Calculated properties

crystal	space group	system	theory	specific surface energy [J/m²]
tetragonal Ta3Si2	P4/mbm	(201) facet, terminated by Si over Ta	DFT-r2SCAN	2.2